Crystal; Symmetry; Functional; Result
lutetium oxide iodide; P4/nmm; r2SCAN+rVV10; "ab-plane effective electron mass 1.5 m0; electron effective mass me* along the c direction 4.6 m0"
K3PrTb2Se6; C2/m; r2SCAN+rVV10; "effective electron mass in the b direction 0.47 m0; electron effective mass along the a axis 0.47 m0; effective electron mass along c* 0.72 m0"
RbTl5Cl6; C2/m; r2SCAN+rVV10; "conduction-band effective mass at 17° from the c axis 0.44 m0; effective electron mass in the b direction 0.49 m0; effective mass of electrons at an angle of 17° to the normal of the (100) plane 0.50 m0"
Rb3InI4; Cmmm; r2SCAN+rVV10; "electron effective mass me* along the c direction 0.33 m0; electron effective mass along the a axis 0.74 m0; effective electron mass in the b direction 1.8 m0"
In2AlCrTe6; C2/c; r2SCAN+rVV10; "me* at 2° from the ab-plane normal 1.1 m0; electron effective mass in a direction tilted 2 degrees from the a axis 1.5 m0; effective electron mass in the b direction 2.9 m0"
Sc2MoO6; P42/mnm; r2SCAN; "ab-plane effective electron mass 4.7 m0; electron effective mass me* along the c direction 1.5 m0"
SrB2O4; Pbcn; r2SCAN; "electron effective mass me* along the c direction 0.39 m0; effective electron mass in the b direction 0.60 m0; electron effective mass along the a axis 0.67 m0"
NaAl(SeO4)2; C2/m; r2SCAN; "effective electron mass in the b direction 0.43 m0; effective mass of electrons at an angle of 17° to the normal of the (100) plane 0.68 m0; conduction-band effective mass at 17° from the c axis 0.76 m0"